{"formula": "rhombohedral SrCaNCl", "sg": "R3m", "xc": "PET-MAD-S 1.6+D3(BJ) (machine-learned potential)", "conventional cell volume (hexagonal axes) [Å³]": 248.1, "number of formula units Z": 3}
{"formula": "orthorhombic Cu2ZnTiS2Se2", "sg": "Ama2", "xc": "PBEsol", "conventional cell volume (32 atoms) [Å³]": 631.9, "volume per atom [Å³]": 19.75}